Simulation summary

| crystal | symmetry | method | result |
|---|---|---|---|
| Ag₂GeSSe₂ | Cmc2₁ | r2SCAN+rVV10 | volume of the unit cell (Z = 4) 573.3 Å³ |
| BaLaPd₂Sb₂ | P3̄m1 | WC | volume of the unit cell 162.9 Å³; number of atoms in the cell 6 |
| Ir3Ge7-type Mo₃Sb₇ | - | PBE0 | volume of the unit cell 868.4 Å³; number of formula units Z 4 |
| Ruddlesden–Popper Li₂SrTa₂O₇ | I4/mmm | GGA-PBE | volume of the unit cell 292.2 Å³; number of atoms in the cell 24 |